strontium holmium telluride SrHo₂Te₃ [P6₃/mmc] by r²SCAN (remark: 4f moments left out) -> M_tot 0.00 μB per formula unit
Rb₂InAt₆O₁₈ [R3̄] by r²SCAN -> net moment per formula unit 0.99 μB
NaLi3Si4F20 [I41/a] by r²SCAN -> magnetic moment per formula unit 0.00 μB
Cu2RuO5 [Cmmm] by r²SCAN -> total magnetic moment 0.00 μB/formula unit
HfCo2 [Fd-3m] by GGA-PBE (remark: doubtful) -> net moment per formula unit 0.56 μB
rubidium thallium fluoride Rb₃TlF₆ [P2₁/c] by r²SCAN -> magnetic moment 0.00 μB/formula unit
cobalt titanium sulfide CoTi₃S₆ [P6₃22] by r²SCAN -> net moment 1.0 μB/formula unit
IrSeI [P6₃mc] by vdW-DF3-opt2 -> net moment per formula unit 0.00 μB
CsCoCl₃·2H₂O [Pcca] by r²SCAN+U -> total spin moment 0.00 μB/formula unit
Ge₇Si₈SeS₃₂ [P2] by r²SCANh -> total magnetic moment 0.00 μB per formula unit
YCo3Ni2 [P6/mmm] by r²SCAN -> magnetic moment 5.78 μB/formula unit
yttrium ruthenium cadmium hydride YRuCdH₆ [R3m] by r²SCAN -> total spin moment 0.00 μB/formula unit
strontium ruthenium oxide Sr₇Ru₂O₁₂ [Pbam] by GGA-PBEsol -> total magnetic moment 0.00 μB per formula unit
Ta2Si [I4/mcm] by r²SCAN -> magnetic moment 0.00 μB/formula unit
tungsten ruthenium nickel germanide WRuNi₂Ge₂ [P4mm] by HSE (remark: another spin order may be lower) -> magnetic moment per formula unit 2.03 μB
Ta₆B₅S₆ [P31m] by r²SCAN -> net moment 0.00 μB/formula unit